{"formula": "SrCa3Sn2", "sg": "Pmc21", "xc": "r2SCAN", "ν of the strongest IR band [cm⁻¹]": 111, "IIR of the strongest band [km/mol]": 358, "sum of IR intensities [km/mol]": 1690, "ωLO,max [cm⁻¹]": 207}
{"formula": "Bi1 La3 O7", "sg": "Cmcm", "xc": "r2SCAN", "ν of the strongest IR band [cm⁻¹]": 208, "IIR of the strongest band [km/mol]": 1770, "sum of IR intensities [km/mol]": 9800, "ωLO,max [cm⁻¹]": 658}
{"formula": "Ba1 Mn1 O4 Sr1", "sg": "I4mm", "xc": "r2SCAN+U and HSE06", "ν of the strongest IR band [cm⁻¹]": 230, "IIR of the strongest band [km/mol]": 6564, "sum of IR intensities [km/mol]": 9866, "ωLO,max [cm⁻¹]": 674}
{"formula": "BaMgTe2O7", "sg": "Ama2", "xc": "r2SCAN", "ν of the strongest IR band [cm⁻¹]": 418, "IIR of the strongest band [km/mol]": 980, "sum of IR intensities [km/mol]": 7430, "ωLO,max [cm⁻¹]": 813}
{"formula": "BaSr3O4", "sg": "Pm-3m", "xc": "r2SCAN", "ν of the strongest IR band [cm⁻¹]": 145, "IIR of the strongest band [km/mol]": 3162, "sum of IR intensities [km/mol]": 5311, "ωLO,max [cm⁻¹]": 461}
{"formula": "Ba3 Si2 Zn1", "sg": "P2₁/c", "xc": "r2SCAN", "ν of the strongest IR band [cm⁻¹]": 369, "IIR of the strongest band [km/mol]": 700, "sum of IR intensities [km/mol]": 3088, "ωLO,max [cm⁻¹]": 387}
{"formula": "Sr2LaMoO6", "sg": "C2/m", "xc": "r2SCAN+U and HSE06", "ν of the strongest IR band [cm⁻¹]": 445, "IIR of the strongest band [km/mol]": 2127, "sum of IR intensities [km/mol]": 12853, "ωLO,max [cm⁻¹]": 718}
{"formula": "Te2O5", "sg": "P21", "xc": "r2SCAN", "ν of the strongest IR band [cm⁻¹]": 660, "IIR of the strongest band [km/mol]": 1075, "sum of IR intensities [km/mol]": 6720, "ωLO,max [cm⁻¹]": 827}
{"formula": "Ba3WO6", "sg": "R-3", "xc": "r2SCAN", "ν of the strongest IR band [cm⁻¹]": 317, "IIR of the strongest band [km/mol]": 3730, "sum of IR intensities [km/mol]": 10386, "ωLO,max [cm⁻¹]": 642}
{"formula": "As1 B1 F1 H4 N1 O4", "sg": "Cc", "xc": "r2SCAN+rVV10 and r2SCAN", "ν of the strongest IR band [cm⁻¹]": 900, "IIR of the strongest band [km/mol]": 1258, "sum of IR intensities [km/mol]": 8977, "ωLO,max [cm⁻¹]": 3496}
{"formula": "CaCoSi2O6", "sg": "C2/c", "xc": "r2SCAN+U and HSE06", "ν of the strongest IR band [cm⁻¹]": 864, "IIR of the strongest band [km/mol]": 1078, "sum of IR intensities [km/mol]": 7110, "ωLO,max [cm⁻¹]": 1130}
{"formula": "CrVO4-type InPO4", "sg": "Cmcm", "xc": "r2SCAN", "ν of the strongest IR band [cm⁻¹]": 914, "IIR of the strongest band [km/mol]": 1271, "sum of IR intensities [km/mol]": 4413, "ωLO,max [cm⁻¹]": 1202}